PdGeTe3 (R-3m, #166) by r2SCAN+rVV10 → formation energy per atom -0.23 eV per atom